* In0.6875Ga0.3125P–MgS0.5625Se0.375Te0.0625 heterointerface, (110) orientation, at the in-plane lattice constant of In0.6875Ga0.3125P: HSE06 + SOC hole barrier from the first layer into the second layer 1.287 eV, theoretical band gap of the first layer 1.636 eV, theoretical band gap of the second layer 3.501 eV
* SnRbICl2 in P21/m: r²SCAN+rVV10 shifted to the HSE06 gap RI (long-wavelength limit) 2.11, ion-clamped dielectric constant 4.46, index of refraction at 589 nm 2.34, long-wavelength refractive-index anisotropy 0.607, Δn at 589 nm 1.018, lowest photon energy with direct absorption coefficient α_dir ≥ 1 μm⁻¹ 2.88 eV
* Nb2FeSi2 in Immm: r2SCAN meta-GGA cell volume per atom 14.3 Å^3/atom
* Li3As (trilithium arsenide) in P63/mmc: HSE06 hybrid DFT theoretical VBM–CBM gap 1.17 eV
* Cs3Sr2PaS6 in C2/m, at 300 K: r²SCAN+rVV10 upper cut-off frequency enclosing 50% of the integrated spectral thermal conductivity κ(ω) 35 cm^-1, upper cut-off frequency enclosing 90% of the integrated spectral thermal conductivity κ(ω) 115 cm^-1
* In5Fe2Hf4 in P2/m: r2SCAN meta-GGA modulus of rigidity 59.8 GPa, E 149 GPa, Poisson's ratio ν 0.25, density 10.5 g/cm³, hydrostatic bulk modulus 98.7 GPa, universal elastic anisotropy index 0.28
* NdRb5O4 in Pmmn: r²SCAN+rVV10 formation energy -1.78 eV/atom
* BiInNbTe5 in P3: r²SCAN+rVV10 (remark: the magnetic order is undecided) maximum local magnetic moment 0.35 μ_B, magnetic polarization J 0.02 T, magnitude of the spin polarization at the Fermi level 8 %, E(lowest non-FM order) − E(FM) 0.0 meV per magnetic atom
* Zr5S4 in I4/m: r2SCAN meta-GGA 11 component of the elastic stiffness tensor in Voigt notation 113 GPa, 12 component of the elastic stiffness tensor in Voigt notation 97.0 GPa, 13 component of the elastic stiffness tensor in Voigt notation 65.9 GPa, 33 component of the elastic stiffness tensor in Voigt notation 174 GPa, 44 component of the elastic stiffness tensor in Voigt notation 56.1 GPa, 66 component of the elastic stiffness tensor in Voigt notation 32.4 GPa
* B6As in R-3m, +0.75% shear strain between [0001] and [11-20]: PBEsol+D3(BJ) theoretical VBM–CBM gap 2.56 eV; vs expt.: unstrained B6As (R-3m): band gap = 3.2 eV
* 3R delafossite CuYO2, Dy incorporated on the Y sublattice, under the most favorable growth conditions for the defect: r²SCAN with HSE06 band edges defect formation energy at the valence band maximum (q = 0) 0.09 eV, defect formation energy at the valence band maximum (q = -1) 3.65 eV, defect formation energy at the valence band maximum (q = -2) 6.76 eV
* AuScO2 in R-3m: PBEsol+U elastic constant C13 118.4 GPa, elastic constant C33 385.0 GPa, elastic constant C44 19.10 GPa, Hill-averaged Poisson ratio 0.367, isotropic aggregate V_P 4.990 km s⁻¹, polycrystalline shear wave velocity 2.291 km s⁻¹